| compound | symmetry | theory | result |
|---|---|---|---|
| NaAg2InCl6 | R3 | DFT (LDA) | unit-cell volume (hexagonal axes) 667.7 Å³; number of formula units Z 3 |
| Al5NP3Sb | Cm | DFT-HSE06 | unit cell volume (Z = 2) 386.8 Å³ |
| In2PSb | R3m, No. 160 | PET-MAD-S 1.6 (machine-learned potential) | unit cell volume (hexagonal axes) 361.5 Å³; number of formula units Z 3 |
| Zr3TiV4Ge4 | I4mm, No. 107 | DFT-PBEsol | cell volume V 384.6 Å³; number of formula units Z 2 |
| Rb2MgHgBr6 | C2/m, No. 12 | r2SCAN+rVV10 | conventional cell volume 602.2 Å³; number of atoms in the cell 20; volume per atom 30.11 Å³ |
| C8H8BrClO | P21/c | r2SCAN+rVV10 | unit cell volume 840.6 Å³; number of atoms in the cell 76; volume per atom 11.06 Å³ |
| Mg2YSi2 | P4/mmm, No. 123 | HSEsol | volume of the conventional unit cell 98.57 Å³; number of atoms in the cell 5 |
| MgZn3S4 | P-43m, No. 215 | DFT (LDA) | cell volume V 156.6 Å³; number of formula units Z 1 |